Q: What does r2SCAN give for La2S3 [C2/c]?
A: The unit cell volume (Z = 4) is 630.0 Å³ and the volume per atom is 31.50 Å³.

Q: What does HSE06 give for thortveitite-type Sc2Si2O7?
A: The unit cell volume (22 atoms) is 252.8 Å³.

Q: What does LDA give for PbAl2HfO6 [P4/mmm]?
A: The unit cell volume is 98.17 Å³ and the number of formula units Z is 1.

Q: What does HSEsol+SOC give for Ca2CuZn3 [R-3m]?
A: The unit cell volume (hexagonal axes, Z = 3) is 345.8 Å³.